Task: estimate the MACE-MPA-0 (machine-learned potential) result for Ti5IrGa2 in I4/mmm, no. 139.
Answer: lowest ω_opt(Γ) (< 0 if imaginary) 82.07 cm^-1

Q: What does SevenNet-l3i5 (machine-learned potential) give for WMoIrCo in Pmmm, no. 47 (cell parameters taken from WMoIrPt)?
A: The lowest ω_opt(Γ) (< 0 if imaginary) is -61.92 cm^-1.

Task: estimate the r2SCAN meta-GGA result for PdPtNi2GeSi in P4mm, no. 99 (-2.4% [110] uniaxial strain).
Answer: lowest ω_opt(Γ) (< 0 if imaginary) 85.89 cm^-1

Task: estimate the r2SCAN meta-GGA result for Eu2Ag2Al in Immm, no. 71.
Answer: lowest ω_opt(Γ) (< 0 if imaginary) 72.18 cm^-1